Computed values

Cs4AuSF (I4mm)
functional: r²SCAN+rVV10
energy above hull: 50 meV/atom
cohesive energy: 2.98 eV/atom
density: 4.84 g/cm³
formation energy with spin-orbit coupling: -1.405 eV/atom

Bi2S3 (R-3c)
functional: r²SCAN+rVV10
energy above hull: 62 meV/atom
cohesive energy: 3.26 eV/atom
density: 6.24 g/cm³
formation energy with spin-orbit coupling: -0.255 eV/atom
expt.: Bi2S3 (Pnma): cohesive energy 2.89 eV per atom (heats of formation), formation enthalpy -143 kJ/mol (298 K); Bi2S3 (bismuthinite, Pnma): density 6.78 g/cm³